At the PBEsol level, Sn4GeSeTe4 [R3m] shows a cell volume (hexagonal axes) of 874.6 Å³ and a number of formula units Z of 3.
At the r2SCAN+D4 level, Ga7N2P5 [R3m] shows a cell volume (hexagonal axes, Z = 3) of 731.0 Å³.
At the PBEsol level, BaBiO3 (barium bismuth oxide) [R3] shows a cell volume (hexagonal axes, Z = 6) of 536.9 Å³ and a volume per atom of 17.90 Å³.
At the rVV10 level, GeSb2S2Te2 [R3m] shows a cell volume (hexagonal axes) of 594.2 Å³ and a number of atoms in the cell of 21.
At the PET-OMAD-S (machine-learned potential) level, NaO3I [R3m] shows a cell volume (hexagonal axes) of 249.3 Å³ and a number of formula units Z of 3.
According to PBE, HfZrO4 [I-4m2] has a cell volume of 172.4 Å³, a number of atoms in the cell of 12 and a volume per atom of 14.37 Å³.
According to optB86b-vdW, SbTeS [C2/m] has a cell volume of 349.7 Å³ and a number of formula units Z of 4.
At the HSE06 level, VTa5 [P4/mmm] shows a cell volume (Z = 1) of 104.1 Å³.